Q: What does DFT (PBEsol) give for Cr3Cu2S8Ta in R-3m (remark: not the ground state)?
A: The volume of the unit cell (hexagonal axes) is 700.9 Å³ and the number of atoms in the cell is 42.

Q: What does r2SCAN meta-GGA give for HgTm in Pm-3m?
A: The volume of the unit cell (2 atoms) is 48.18 Å³ and the volume per atom is 24.09 Å³.